Calculated properties

K2 Pd1 S2 in Immm by r2SCAN => volume of the unit cell (10 atoms) 241.7 Å³
O6 Si2 Zr1 in C222 by PBEsol => volume of the unit cell 308.6 Å³, number of formula units Z 2, volume per atom 17.15 Å³
F1 H6 Na1 O6 S1 in R3 by PBE => volume of the unit cell (hexagonal axes, Z = 3) 387.7 Å³
SrAs in P-6m2 by PBEsol => volume of the unit cell 119.4 Å³, number of atoms in the cell 4
Al2 Si2 Zr1 in P-3m1 by PBEsol => volume of the unit cell (Z = 1) 89.28 Å³, volume per atom 17.86 Å³
Ni2Fe2N in P4/mmm by PBEsol => volume of the unit cell (5 atoms) 50.74 Å³
1T-NiTe2 in P-3m1 by r2SCAN+rVV10 => volume of the unit cell 67.71 Å³, number of atoms in the cell 3
NbC in Cmcm by r2SCAN+SOC => volume of the unit cell (Z = 4) 99.42 Å³
AlZrC2 in R-3m by PW91 => volume of the unit cell (hexagonal axes, 12 atoms) 139.9 Å³
Al3 As1 P1 Sb1 in Imm2 by PET-MAD-S 1.6 (machine-learned potential) => volume of the unit cell (12 atoms) 289.6 Å³
Cs1 Cu2 Se4 Ta1 in Ama2 by r2SCAN+rVV10 => volume of the unit cell (32 atoms) 868.2 Å³, volume per atom 27.13 Å³
Sr2MgCu in P4mm by r2SCAN+SOC => volume of the unit cell (4 atoms) 126.6 Å³
Ge1 Hf3 O8 in Pm-3m by PBEsol => volume of the unit cell 123.9 Å³, number of formula units Z 1
Br2 Ca1 H2 O2 Pb1 in Cm by PBEsol => volume of the unit cell (Z = 2) 283.8 Å³, volume per atom 17.74 Å³
Al1 Au5 Mg2 in Pbam by r2SCAN => volume of the unit cell (Z = 2) 272.0 Å³
Ba4 O1 Ra2 in C222 by PBEsol => volume of the unit cell (Z = 2) 770.1 Å³, volume per atom 55.01 Å³